{"compound": "Ni9CuGe2", "space_group": "P4/mmm", "method": "r2SCAN", "E above hull [meV atom⁻¹]": 36, "atomisation energy per atom [eV atom⁻¹]": 4.59, "density of states at the Fermi level [per eV per atom]": 0.79, "bare electronic specific heat coefficient γ [mJ/(mol K²)]": 22.3, "density ρ [g/cm³]": 9.32}